First-principles data

ZnO(0001) with a V2Ga5 overlayer
functional: r²SCAN
specific interfacial energy: 0.47 J/m²

AlGaN2(10-10) with a TiGe2 overlayer
functional: r²SCAN
specific interfacial energy: 0.11 J/m²

IrO2 on AlGaN2(10-10)
functional: r²SCAN
specific interfacial energy: 0.01 J/m²

ZrRh3 on ZnO(0001)
functional: r²SCAN
specific interfacial energy: -0.81 J/m²

Ga2AsP(001) with a Li overlayer
functional: r²SCAN
specific interfacial energy: -2.69 J/m²

4H-SiC(000-1) with a Hf5Ge3 overlayer
functional: r²SCAN
specific interfacial energy: 1.76 J/m²

GaAs(001) with a CuGa2 overlayer
functional: r²SCAN
specific interfacial energy: 0.80 J/m²

InAlAs2(110) with a Nb6C5 overlayer
functional: r²SCAN
specific interfacial energy: 1.58 J/m²

Si(110) with a TiRu overlayer
functional: r²SCAN
specific interfacial energy: 0.66 J/m²

IrSi on Si(001), with segregated S
functional: r²SCAN
specific interfacial energy: 1.07 J/m²

Si(110) with an Y3Si5 overlayer, with segregated Ga
functional: r²SCAN
specific interfacial energy: 0.85 J/m²

ZnS(110) with a LaSn3 overlayer
functional: r²SCAN
specific interfacial energy: -0.86 J/m²

BeTe(001) with a LaSi2 overlayer
functional: r²SCAN
specific interfacial energy: -0.32 J/m²

InGaP2(001) with a Ni3Sn4 overlayer
functional: r²SCAN
specific interfacial energy: 0.75 J/m²

c-BN(110) with a RhGa overlayer
functional: r²SCAN
specific interfacial energy: 3.85 J/m²

AlN(0001) with a HfW2 overlayer
functional: r²SCAN
specific interfacial energy: 1.87 J/m²